When CaYCuGa in F4̄3m is calculated with r2SCAN meta-GGA, the density of states at the Fermi energy is 0.61 per eV per atom.
When Pd5Pt2Zn4 in C2/m is calculated with r2SCAN meta-GGA, the density of states at the Fermi energy is 0.35 per eV per atom.